First-principles data

DFT-r2SCAN predicts that GdLiO2 (No. 62) (remark: without LO-TO splitting) has a highest optical phonon frequency at Γ of 662 1/cm.
SevenNet-l3i5 (machine-learned potential) gives SrAsF (No. 63) (remark: doubtful: it relaxed to a cell whose proportions differ from the given one's by over 8%; without LO-TO splitting) a highest optical phonon frequency at Γ of 246 1/cm.
DFT-r2SCAN gives rocksalt MnN (remark: without LO-TO splitting) a highest optical phonon frequency at Γ of 437 1/cm.
DFT-r2SCAN gives BiSO4F (No. 12) (remark: without LO-TO splitting) a highest optical phonon frequency at Γ of 1210 1/cm.
DFT-PBEsol gives PtRhRuV (No. 47) (remark: without LO-TO splitting) a highest optical phonon frequency at Γ of 232 1/cm.
SevenNet-0 (machine-learned potential) predicts that TiTe3 (P4/mmm) (remark: without LO-TO splitting) has a highest optical phonon frequency at Γ of 94 1/cm.
DFT-r2SCAN predicts that LaS2 (No. 62) (remark: without LO-TO splitting) has a highest optical phonon frequency at Γ of 444 1/cm.
MACE-MPA-0+D3(BJ) (machine-learned potential) predicts that Zn3Mg2STe4 (No. 160) (remark: without LO-TO splitting) has a highest optical phonon frequency at Γ of 343 1/cm.
DFT-r2SCAN gives TaAlO4 (No. 216) (using the GaTaO4 cell parameters) (remark: without LO-TO splitting) a highest optical phonon frequency at Γ of 988 1/cm.
PET-OMat-S (machine-learned potential) gives TiMoRu6 (P4/mmm) (remark: without LO-TO splitting) a highest optical phonon frequency at Γ of 207 1/cm.
DFT-r2SCAN predicts that Eu2HoTaO6 (P21/c) (remark: without LO-TO splitting) has a highest optical phonon frequency at Γ of 761 1/cm.
DFT-r2SCAN predicts that Nb3TaC2P2 (No. 156) (remark: without LO-TO splitting) has a highest optical phonon frequency at Γ of 610 1/cm.
DFT-r2SCAN gives MnZn4OS4 (No. 8) (remark: without LO-TO splitting) a highest optical phonon frequency at Γ of 463 1/cm.
DFT-r2SCAN gives ScSr2SbO6 (No. 87) (+1.6% equibiaxial strain in (110), other strain components zero) (remark: without LO-TO splitting) a highest optical phonon frequency at Γ of 754 1/cm.
DFT-r2SCAN gives MgGa2SnN4 (I-42m) (remark: without LO-TO splitting) a highest optical phonon frequency at Γ of 668 1/cm.
r2SCAN+rVV10 gives Ti2Y2O5Te2 (No. 139) (remark: without LO-TO splitting) a highest optical phonon frequency at Γ of 747 1/cm.
PET-OMat-S (machine-learned potential) predicts that Ag2YLa (No. 225) (remark: without LO-TO splitting) has a highest optical phonon frequency at Γ of 118 1/cm.
DFT-r2SCAN predicts that ZrK2F6 (No. 15) (remark: without LO-TO splitting) has a highest optical phonon frequency at Γ of 538 1/cm.
DFT-PBEsol predicts that SrGa3Al4 (P4/mmm) (remark: without LO-TO splitting) has a highest optical phonon frequency at Γ of 319 1/cm.
HISS gives Pd5AgSi (P4/mmm) (remark: without LO-TO splitting) a highest optical phonon frequency at Γ of 353 1/cm.
DFT-r2SCAN gives Ge2SiO6 (No. 15) (remark: without LO-TO splitting) a highest optical phonon frequency at Γ of 1060 1/cm.
DFT-r2SCAN predicts that Zn4Be2S5Se (No. 156) (remark: without LO-TO splitting) has a highest optical phonon frequency at Γ of 620 1/cm.
SevenNet-l3i5 (machine-learned potential) gives CuNiZrSi2 (No. 119) (-2.4% uniaxial deformation along [100]) (remark: without LO-TO splitting) a highest optical phonon frequency at Γ of 496 1/cm.
DFT-r2SCAN predicts that MgBi2O4 (No. 135) (remark: without LO-TO splitting) has a highest optical phonon frequency at Γ of 703 1/cm.
DFT-HSE06 gives AlCu2Pd (No. 216) (remark: without LO-TO splitting) a highest optical phonon frequency at Γ of 269 1/cm.
GAM gives LaAl (Pm-3m) (on the lattice of YAl) (remark: without LO-TO splitting) a highest optical phonon frequency at Γ of 307 1/cm.
r2SCAN+U gives NiCaP4O12 (No. 15) (remark: without LO-TO splitting) a highest optical phonon frequency at Γ of 1332 1/cm.
DFT-PBEsol predicts that Zn2Mg3O5 (No. 12) (biaxially strained by +1.5% in the (010) plane) (remark: without LO-TO splitting) has a highest optical phonon frequency at Γ of 533 1/cm.
DFT-r2SCAN predicts that Zn4Cu2Sr9O14 (No. 12) (remark: without LO-TO splitting) has a highest optical phonon frequency at Γ of 659 1/cm.
DFT-r2SCAN gives Mg10Si3O14F4 (No. 58) (remark: without LO-TO splitting) a highest optical phonon frequency at Γ of 980 1/cm.
DFT-r2SCAN predicts that BaSr2Cd (I4/mmm) (remark: without LO-TO splitting) has a highest optical phonon frequency at Γ of 102 1/cm.
DFT-r2SCAN predicts that RuNbSb half-Heusler (remark: without LO-TO splitting) has a highest optical phonon frequency at Γ of 229 1/cm.